r2SCAN+rVV10 predicts that AgCeS3Tl (space group Cmcm) has a formation enthalpy of -1.20 eV/atom. DFT (r2SCAN) gives SrMgSi (space group Pnma) a calculated bandgap of 0.24 eV.